Computed values

Within LDA, hexagonal lutetium manganite [P6₃cm, #185] is found to have a B0 of 189 GPa.